formula & symmetry & theory & result \\
\hline
monoclinic SnGe$_3$Si$_2$As$_8$ & #6 & GGA-PBEsol & conventional cell volume 340.8 Å³; number of formula units Z 1 \\
orthorhombic HfSnO$_4$ & #65 & vdW-DF2 & volume of the conventional unit cell (Z = 2) 158.9 Å³ \\
gamma-CuBr & - & r2SCAN+D4 & cell volume V 178.2 Å³; number of atoms in the cell 8; volume per atom 22.27 Å³ \\
tetragonal LaCu$_4$Sn$_2$ & #140 & GGA-PBEsol & cell volume 497.4 Å³; number of formula units Z 4; volume per atom 17.76 Å³ \\